First-principles data

[HSE] orthorhombic AgBaGdS2Se (space group Cmcm): theoretical band gap = 2.35 eV
[HSE] Cs2Au2Si (space group C2/c): theoretical band gap = 0.00 eV
[r²SCAN] monoclinic AgAsPd6 (space group C2/m): theoretical band gap = 0.00 eV
[HISS] rhombohedral ordered Zr0.25Ti0.75S2 (space group R-3m), at 6 GPa: theoretical band gap = 0.39 eV
[rVV10] monoclinic C5H5Cl3Hf (space group P21/m), at 1.5 GPa: theoretical band gap = 3.43 eV
[r²SCAN+rVV10] orthorhombic IrNiVW (space group Pmmm): theoretical band gap = 0.00 eV
[HSE] monoclinic Au6In2Pd (space group C2/m): theoretical band gap = 0.00 eV
[HSE] monoclinic BiFMoO4 (space group C2/m): theoretical band gap = 4.61 eV